Calculated properties

GeV4Se8 in Imm2 was studied in DFT-r2SCAN, where its band centre from the Fermi level (filled shells, Se 4p) equals -3.29 eV.